According to r2SCAN+U, CuMnO4V [Cmcm, No. 63] has a magnetic moment of 0.00 μB per formula unit. At the DFT-PBE level, Ag2BaSe4Ti [I222, No. 23] shows a net moment per formula unit of 0.00 μB. At the DFT-r2SCAN level, FeMn5 [C2/m, No. 12] shows a magnetic moment of 0.00 μB/formula unit. According to DFT-r2SCAN, V2PtN [Cmcm] has a magnetic moment per formula unit of 0.00 μB. According to r2SCAN+rVV10, SSe2Zn3 [Cc, No. 9] has a magnetic moment per formula unit of 0.00 μB. At the r2SCAN+U level, GaIrO8V2 [Cm, No. 8] shows a net magnetic moment per formula unit of 0.00 μB. At the vdW-DF3-opt2 level, BaMn2Sb2 [I4/mmm, No. 139] (remark: in its own antiferromagnetic order) shows a net magnetic moment of 0.00 μB per formula unit. At the DFT-PBEsol level, Co2Si [Pnma] shows a net moment of 0.44 μB/formula unit. According to rev-vdW-DF2, Rh2In5 [P63/mmc] has a total magnetic moment of 0.00 μB per formula unit. According to DFT-r2SCAN, CrFe5Ni [R3m, No. 160] (remark: doubtful; another spin order may be lower) has a magnetic moment per formula unit of 12.90 μB. According to DFT-r2SCAN, FeZn2 [I41/amd, No. 141] has a net moment of 2.63 μB per formula unit. At the DFT-r2SCAN level, Ni2Pt [Cm] shows a total spin moment per formula unit of 1.99 μB. At the DFT-HSE06 level, BaN2Zr [P4/nmm, No. 129] shows a total spin moment of 0.00 μB/formula unit. At the DFT-r2SCAN level, Sr2In3N2 [I4/mmm] shows a net moment of 0.00 μB/formula unit. According to HSE06+D3, HgMgSe4Zn2 [I-4, No. 82] has a total spin moment per formula unit of 0.00 μB. According to DFT-HSE06, GaGeNi6 [P4/mmm, No. 123] has a total magnetic moment of 3.00 μB per formula unit. At the PBEsol+SOC level, FeNi3 [I4/mmm, No. 139] shows a total magnetic moment of 4.52 μB/formula unit. According to DFT-r2SCAN, Cu6P2S [I4/mmm] has a net moment per formula unit of 0.00 μB. At the DFT-PBE level, FeMoO7V [P2/m, No. 10] shows a net moment per formula unit of 0.00 μB. At the DFT-r2SCAN level, Co5NiRu [R3m, No. 160] (remark: another spin order may be lower) shows a total spin moment of 10.70 μB/formula unit. According to DFT-r2SCAN, InMo2N5Th [P4/nmm, No. 129] has a magnetic moment per formula unit of 0.00 μB. At the DFT-r2SCAN level, CaLuRh2 [Fm-3m] shows a net magnetic moment per formula unit of 0.00 μB. At the LC-ωPBE level, copper metavanadate [P-1, No. 2] shows a total magnetic moment of 1.00 μB/formula unit. According to DFT-r2SCAN, Mn2CoIn [F-43m] (remark: not the ground state) has a net magnetic moment of 8.41 μB per formula unit. According to DFT-HSE06, RuCoCuAl [P4mm] (remark: doubtful: the run may have ended in a false, metastable or unconverged electronic or spin state; another spin order may be lower) has a total magnetic moment per formula unit of 2.56 μB. According to DFT-PBEsol, RuSi3O8 [Immm] (remark: another spin order may be lower) has a total magnetic moment of 1.73 μB/formula unit. According to r2SCAN+rVV10, FrTiTe2 [C2/c] has a total magnetic moment per formula unit of 1.0 μB. At the r2SCANh level, GdAlO3 [R-3c] (remark: other calculations of this phase find no net moment) shows a total spin moment per formula unit of 7.0 μB. According to r2SCAN+rVV10, Ba3NTe [P63/mmc, No. 194] (remark: the magnetic order is undecided) has a magnetic moment of 0.3 μB/formula unit. At the DFT-r2SCAN level, GeLi8N2O3 [C2, No. 5] shows a net moment of 0.00 μB/formula unit. According to DFT-r2SCAN, Mn2FeAl [Imm2] has a net moment of 0.00 μB per formula unit. At the DFT-r2SCAN level, hexagonal nickel antimonide shows a total spin moment of 0.00 μB per formula unit.